First-principles data

- Sr3Y2P4 (R3, no. 146): r2SCAN meta-GGA calculated least direct gap 1.48 eV
- trinickel diarsenide (Ibam, no. 72): r2SCAN meta-GGA elastic constant (C11) 242 GPa, elastic constant (C12) 104 GPa, elastic constant (C13) 85.0 GPa, elastic constant (C22) 233 GPa, elastic constant (C23) 96.8 GPa, elastic constant (C33) 268 GPa
- Cs4Au3Sn (I-43m, no. 217): r2SCAN meta-GGA density 5.37 g/cm³, energy above competing phases 52 meV/atom, cohesive energy 2.35 eV/atom
- In0.4375Ga0.5625P–Al0.5Ga0.5As heterointerface, pseudomorphic on GaAs(001): HSE06+SOC electron barrier from the first layer into the second 0.187 eV, hole barrier from the first layer into the second -0.185 eV, calculated first layer's gap 1.955 eV, calculated second layer's gap 1.956 eV
- K2PaSe3 (C2/m, no. 12), T = 300 K: r²SCAN+rVV10 lattice thermal conductivity within one 100 nm grain (a) 1.8 W/(m K), lattice thermal conductivity within one 100 nm grain (b) 1.5 W/(m K), lattice thermal conductivity within one 100 nm grain (c) 1.0 W/(m K)
- iron distannide (Fddd, no. 70), ISPIN = 1: DFT (PBEsol) lattice constant a 5.217 Å, lattice constant b 9.529 Å, lattice constant c 17.24 Å, density 9.091 g/cm³, mean distance to the nearest neighbour 2.641 Å
- cubic AlP(110)/cubic CuCl(110) heterojunction: r²SCAN+rVV10 with HSE06 band edges (remark: this method missed its lab check) valence offset (film less substrate) 0.18 eV, conduction offset (film less substrate) 0.08 eV
- EuMgH4 (Cmc21, no. 36): r²SCAN shifted to the HSE06 gap refractive index at long wavelengths 2.24, electronic permittivity 5.01, refractive index at 589 nm 3.06, birefringence at long wavelengths 0.036, birefringence at 589 nm 0.400, onset of direct absorption at 1 per μm 1.99 eV
- chalcopyrite CuGaTe2 (I-42d): r²SCAN+rVV10 net magnetic moment 0.00 μB/atom
- Fe2Pd3Si (P4/mmm, no. 123), double counting: fixed, bands: r2scan, kelvin: 600: r²SCAN+DMFT at 600 K with a fixed double counting magnetic ions' share of the states at the poorer edge of the gap by DMFT, taken as 0 if there is no gap or a wide band sets it 0.00 %, mean lasting moment of the Fe atoms by DMFT 2.75 μB
- bodieite (Bi2(SO4)(TeO3)2): r2SCAN meta-GGA elastic constant (C44) 28.0 GPa, elastic constant (C55) 32.0 GPa, elastic constant (C66) 15.7 GPa, elastic constant (C15) 3.6 GPa, elastic constant (C25) -6.9 GPa, elastic constant (C35) 6.5 GPa
- Ba3Pd2As3 (Cmcm, no. 63): r²SCAN+rVV10 mean Bader basin volume (Ba) 27.1 Å³, mean Bader basin volume (Pd) 24.0 Å³, mean Bader basin volume (As) 29.1 Å³
- P63/mcm Ti5Si3(10-10) on Fm-3m YN(100): r²SCAN+rVV10 shortest distance across 2.01 Å, interface dipole 1.33 eV
- tetragonal AlInAs2(001) [zincblende (100)]/cubic InAs(100) heterojunction, fit 4: r²SCAN+rVV10 with HSE06 band edges (remark: not checked against measurements) valence offset (film less substrate) -0.21 eV, conduction offset (film less substrate) 0.90 eV
- Ba6Bi4O (P4/mnc, no. 128): r²SCAN+rVV10 volume 38.9 Å³/atom
- MnRh2S4 (Fd-3m): r2SCAN meta-GGA mean on site force constant (Mn) 110 N/m, mean on site force constant (Rh) 274 N/m, mean on site force constant (S) 172 N/m